{"compound": "MoRu", "space_group": "C2/m", "method": "r2SCAN", "interband imaginary permittivity ε″ at 3 eV": 31, "interband imaginary permittivity ε″ at 5 eV": 15}
{"compound": "1L-WSeS/1L-MoTeSe", "method": "r2SCAN+rVV10", "interlayer binding energy [meV/Å²]": 17.5, "interlayer spacing [Å]": 3.44, "interfacial dipole step ΔV [eV]": -0.0142}